Calculated properties

Formula  Space group  System  Method  Remark  Result
ScSe  P63/mmc  -  phonons alone in r²SCAN, at 300 K  -  mean free path of electrons at 300 K in r2SCAN, with any correction for spin-orbit coupling 5.1 nm; phonon-limited resistivity at 300 K in r2SCAN, with any correction for spin-orbit coupling 34.33 μΩ cm
NaLiPu2Br8  P2/m  -  r²SCAN+rVV10  -  electron density of states mass 25 m_e; effective density of conduction states at 300 K 3.1e+21 per cm³; distance to the next conduction band of its spin 0.00 eV; hole density of states mass 31 m_e; effective density of valence states at 300 K 4.4e+21 per cm³; distance to the next valence band of its spin 0.00 eV
Cu4Si  I4/m, tetragonal  -  r²SCAN  -  states at the Fermi level per eV per atom of its element (Cu 3d) 0.090; states at the Fermi level per eV per atom of its element (Si 3p) 0.41
silver thiophosphate  P-43n, cubic  -  r²SCAN with spin–orbit coupling  The undoped crystal's own electrons and holes change the coefficient by 10 μV/K or more up to 10¹⁸ per cm³ at 900 K, and the second set's often at heavier doping and lower temperature too. Those values hang on the gap, and on giving electrons and holes the same relaxation time. r2SCAN usually makes a gap too narrow. HSE06 gives these bands a gap of 1.86 eV  undoped carriers of each sign (900 K) 4.7e+16 per cm³
cubic ZnSe(110) on top of cubic MgAl2O4(110)  -  -  r²SCAN+rVV10  -  work of separation 1.00 J/m²; shortest distance across 1.97 Å; interface dipole 0.960 eV
Sc4In3N7  R-3m, rhombohedral  -  PET-OMat-S (machine-learned potential)  -  elastic constant C44 100.8 GPa; Poisson's ratio (Hill average) 0.233; longitudinal speed of sound in a polycrystal 7.424 km/s; transverse speed of sound in a polycrystal 4.378 km/s; elastic Debye temperature 628.0 K
Ca3Zn9Al2 (100) surface  Immm, orthorhombic  outermost layer Ca3Zn9Al2, subsurface Ca3Zn9Al2  r²SCAN  -  work function 3.92 eV
NaInGeSe4  P21, monoclinic  -  HSE06  -  theoretical least direct gap 2.46 eV; theoretical band gap with spin-orbit coupling 2.42 eV
Cs2Ni(NO3)4 (001) surface  P-1, triclinic  outermost layer O, subsurface O and CsN  r²SCAN+U  -  tensile surface stress averaged over directions 0.0 N/m
Ba3MoO6  C2/m, monoclinic  +2.25% shear strain between [100] and [010]  r²SCAN+rVV10  -  theoretical smallest direct gap 2.775 eV
Ag2RhSiSe5  P21/m, monoclinic  -  PET-MAD, harmonic, on a structure that the potential relaxed and DFT didn't  -  lowest optical phonon at Γ (negative if imaginary) by a learned potential 25 cm⁻¹; highest phonon at Γ without the LO shift by a learned potential 439 cm⁻¹; lowest phonon among the waves that double the cell (negative if imaginary) by a learned potential 15 cm⁻¹; most imaginary phonon (negative, or 0 if there is none) by a learned potential 0 cm⁻¹; top of the phonon spectrum by a learned potential 443 cm⁻¹; mean phonon frequency by a learned potential 159 cm⁻¹
Sr3Ga3Ge2TaO14  P321, trigonal  n-type conduction  r²SCAN with spin–orbit coupling  -  highest power factor over relaxation time (300 K) 2.8 ×10¹⁰ W/(m K² s); highest power factor over relaxation time (600 K) 7.6 ×10¹⁰ W/(m K² s); highest power factor over relaxation time (900 K) 13 ×10¹⁰ W/(m K² s)
Ge7Si2C3  P3m1, trigonal  -  PET-OMAD-S (machine-learned potential)  without LO-TO splitting  top optical phonon 687 cm⁻¹
Sr3Sn2S7  Pbam, orthorhombic  -  r²SCAN  -  elastic constant (C11) 86.1 GPa; elastic constant (C12) 27.3 GPa; elastic constant (C13) 26.3 GPa; elastic constant (C22) 76.1 GPa; elastic constant (C23) 26.9 GPa; elastic constant (C33) 93.3 GPa
Mg2Y3Al  P-3m1, trigonal  on the lattice of Mg2Y3In  r²SCAN  -  elastic constant C33 112.1 GPa; elastic constant C44 27.58 GPa; Poisson's ratio (Hill average) 0.210; longitudinal speed of sound in a polycrystal 5.003 km/s; transverse speed of sound in a polycrystal 3.031 km/s; elastic Debye temperature 332.4 K
Ag2PbSiS2Se2  Fmm2, orthorhombic  -  HSE06  without LO-TO splitting  top optical phonon 509 cm⁻¹
SnP2S6  R3, rhombohedral  -  r²SCAN with spin–orbit coupling  -  undoped Seebeck coefficient (900 K) -106 μV/K
HfZrS2Se2  C2/m  -  r²SCAN+rVV10  -  mean distance from the Zr site to its 6 nearest neighbours 2.642 Å
C6H8N2O2  P21/c, monoclinic  at 0.5 GPa  r²SCAN+D3(BJ)  -  theoretical smallest direct gap 2.471 eV
Zr4Ti3  P63/m  -  r²SCAN  -  reflectance (450 nm) 59 %; reflectance (550 nm) 61 %; reflectance (633 nm) 60 %; reflectance (650 nm) 60 %
Y2Co3RhB4C2  C222, orthorhombic  -  r²SCAN  -  density of states within about 0.4 eV of the Fermi level 0.688 states/eV per atom; energy of mixing from YRh2B2C and YCo2B2C in the I4/mmm structure 5.347 meV/atom
SnGe5S6  -  2D slab  PBE0@PBE  doubtful  ionization potential 5.33 eV
GeSe2  Fdd2  Ge vacancy  HSE06  further charges may be stable; From another starting structure this defect rearranged the whole cell, so a lower form exists, its energies are upper limits, and its levels may be wrong  transition level above valence band (+2/0) 0.50 eV; transition level below conduction band (+2/0) 1.99 eV; transition level above valence band (0/-2) 2.18 eV; transition level below conduction band (0/-2) 0.30 eV
lithium metaphosphate  P21/c, monoclinic  -  r²SCAN  -  mean electron mass 0.60 electron masses
Fe2P5O15  Pc, monoclinic  -  r²SCAN+U  -  electron mass (along a) 4.5 m_e
hexagonal yttrium oxysulfide  P-3m1, trigonal  point defect O(S)  r²SCAN with HSE06 band edges  -  transition level above valence band (+1/0) 0.02 eV; transition level below conduction band (+1/0) 4.12 eV; transition level above valence band (0/-1) 4.10 eV; transition level below conduction band (0/-1) 0.04 eV
ErMoC2  Pnma, orthorhombic  -  r²SCAN  -  colour CIELAB (L*) 75; colour CIELAB (a*) 2; colour CIELAB (b*) 2; colour CIELAB (C*) 3
C16H30N2NiO10  P-1, triclinic  -  r²SCAN+rVV10  -  net moment 0.03 μB per atom
RbSmMo2O8  Pbcn, orthorhombic  point defect Sm(Rb)  r²SCAN with HSE06 band edges  further charges may be stable  zero phonon line (hole capture at charge +1) 4.23 eV; relaxation energy (hole capture at charge +1) 0.59 eV; mean phonon energy (hole capture at charge +1) 75 meV; lower bound on the Huang Rhys factor (hole capture at charge +1) 7.9; classical barrier to nonradiative capture (hole capture at charge +1) 5.56 eV; emission peak if radiative (hole capture at charge +1) 3.64 eV
Na3TiCo2O6  C2/m  -  r²SCAN  -  volume 10.3 Å³ per atom
Sr2CeYCu2RuO10  I4mm, tetragonal  -  r²SCAN+U  -  energy above hull 37 meV/atom; density 6.26 g/cm³
TiGeO4  I-4m2, tetragonal  -  HSE06  doubtful: it includes the strain energy of another functional's geometry  energy of mixing from TiO2 and GeO2 in the I41/amd structure 16.84 meV/atom